DFT results

crystal & space group & case & functional & remark & result \\
\hline
single-layer antimonene in contact with Ti(10$\bar{1}$1) & - & - & r2SCAN+rVV10 with HSE06 band edges & the sheet didn't stay whole; this method failed a lab check: a barrier's change between two contacts, against spectra & electron injection barrier 1.044 eV; hole injection barrier 0.425 eV \\
TiAs (titanium monoarsenide) & P6$_3$/mmc, #194 & - & PBEsol & - & volume per atom 17 A^3/atom \\
BiPtSe & P213 & - & r2SCAN & - & ħω_p (r²SCAN) 3.44 eV; r2SCAN resistivity of a square wire of width 8 nm at 300 K 80.4 micro-ohm cm; r2SCAN electron-phonon resistivity at 77 K in the Ziman approximation 9.05 micro-ohm cm; r2SCAN Drude scattering time τ at 300 K 8.9 fs; r2SCAN phonon-limited TCR at 300 K 0.348 % per K; electrical resistivity anisotropy ratio (max/min) 1.00 \\
PdErO$_2$ & R$\bar{3}$m, #166 & - & SevenNet-0 (machine-learned potential) & without LO-TO splitting & highest optical phonon frequency at Γ 695 1/cm \\
Zn$_2$TaTi$_3$ & P$\bar{3}$m1, #164 & on the lattice of Ti3TaSn2 & r2SCAN+SOC & - & near-Fermi-level density of states (DOS, window half-width ≈ 0.2 eV) 1.337 states/eV per atom \\
MnSeS & P-3m1 & 2 + 2 superlattice & rev-vdW-DF2 & - & near-Fermi-level density of states (DOS, window half-width ≈ 0.4 eV) 0.540 states/eV per atom; spin polarisation near the Fermi level -30.31 %; largest local magnetic moment (spin contribution) 2.648 Bohr magnetons \\
MgAg$_2$SiS$_4$ & I$\bar{4}$, #82 & - & r2SCAN with HSE06 band edges & - & p-type doping limit above the VBM 0.39 eV; n-type Fermi-level limit below the conduction band edge 1.39 eV \\
Ba$_3$Mn$_2$O$_8$ (barium hypomanganate) & R$\bar{3}$m, #166 & start: r²SCAN & spin-polarised G0W0 from r2SCAN (with PBEsol+U's spin-orbit coupling added) & - & E$_g$ (r²SCAN+G₀W₀+SOC) 3.52 eV; CBM spin splitting (G0W0+SOC, r²SCAN starting point) 0.00 eV; spin-orbit-corrected offset of the lowest empty d level above E$_C$ in single-shot GW starting from r2SCAN 0.00 eV \\
amorphous Hf44Zr40Y16 oxide & - & - & r2SCAN+rVV10 & a learned potential made the glass & harmonic heat capacity at 100 K 0.141 J/g·K; harmonic heat capacity at 150 K 0.216 J/g·K; harmonic heat capacity at 200 K 0.275 J/g·K; harmonic heat capacity at 250 K 0.318 J/g·K; harmonic heat capacity at 300 K 0.349 J/g·K; harmonic heat capacity at 400 K 0.388 J/g·K \\
Na$_2$RbCsSe$_2$ & P4mm, #99 & - & PBEsol & - & Debye temperature derived from elastic moduli 174.4 K \\
HoNdH$_2$Cl$_4$ & P$\bar{6}$m2, #187 & - & HSE06 & 4f levels left out & theoretical minimum direct band gap 5.10 eV \\
CuNbS3 & Pnma & W on Nb's site & r2SCAN with HSE06 band edges & further charges may be stable & unpaired-spin count for q = +1 0.00; unpaired-spin count for q = 0 1 \\
PtCs$_2$C$_6$N$_6$ & P$\bar{3}$1m, #162 & - & sX-LDA & - & m$_e$* 3.92 m_e \\
Al$_2$Au$_4$AgMn & R$\bar{3}$m, #166 & - & r2SCAN & - & logarithmic derivative of the magnetic moment with respect to volume 0.40; K 131 GPa \\
Ga$_5$RhFe$_4$ & P4/mmm, #123 & - & PET-OMat-S (machine-learned potential) & without LO-TO splitting & highest optical phonon frequency at Γ 250 1/cm \\
ZrSi$_2$ (zirconium disilicide) & Cmmm, #65 & - & r2SCAN & - & electronic density of states at the Fermi level N(E$_F$) 0.28 per eV per atom \\
Mo$_5$GeB$_2$ & I4/mcm, #140 & - & phonons alone in r2SCAN, at 300 K & - & electron mean free path λ at 300 K (r2SCAN) 2.6 nm \\
NbNa$_2$Br$_6$ & R$\bar{3}$, #148 & - & r2SCAN+rVV10 shifted to the HSE06 gap & - & static index of refraction (electronic only) 2.10; high-frequency dielectric constant 4.43; optical constant n at 589 nm 1.80; birefringence in the long-wavelength limit 0.117; birefringence Δn at 589 nm 0.149; photon energy hν at the 1 per micron onset of direct absorption 1.52 eV \\
MgAgAs-type SnAuEr & - & conduction-band electrons & r2SCAN with spin–orbit coupling & The undoped crystal's own electrons and holes change the coefficient by 10 μV/K or more up to 10²⁰ per cm³ at 300 K, up to 10²⁰ at 600 K and up to 10²⁰ at 900 K, and the second set's often at heavier doping and lower temperature too. Those values hang on the overlap, and on giving electrons and holes the same relaxation time. r2SCAN can close a real gap. In the DFT code and without spin-orbit coupling, HSE06 gives these bands a gap of 0.20 eV & Seebeck coefficient S at T = 300 K and doping concentration 1e+18 cm⁻³ -38 μV K⁻¹; Seebeck coefficient S at T = 300 K and doping concentration 1e+19 cm⁻³ -49 μV K⁻¹; Seebeck coefficient S at T = 300 K and doping concentration 1e+20 cm⁻³ -96 μV K⁻¹; Seebeck coefficient S at T = 300 K and doping concentration 1e+21 cm⁻³ -34 μV K⁻¹ \\
Ti$_4$Lu$_2$O$_{11}$ & C2/c, #15 & - & r2SCAN & - & static dielectric constant 34 \\
HgGa4As4Se & R3m & - & HSE06 & - & theoretical bandgap 1.0 eV \\
Zn$_3$Au$_2$RhY$_3$ & P$\bar{6}$2m, #189 & - & r2SCAN & - & imaginary part of the interband dielectric function at 3 eV 10; imaginary part of the interband dielectric function at 5 eV 6.3 \\
BiSn$_2$Mg$_4$ & P2$_1$/m, #11 & - & r2SCAN & - & volume-normalised absorption cross-section of a small spherical particle in water over 400–700 nm 11 μm²/μm³; volume-normalised absorption cross-section of a small spherical particle in water over 700–1350 nm 3.7 μm²/μm³ \\
Na as an interstitial at the interface of SiO2 on Si(001), graded model & - & 1.69×10¹⁴ per cm² & HSE06 & a lone dopant may differ; an idealized interface; this method failed its lab check & interfacial segregation energy (Si bulk reference) -2.60 eV \\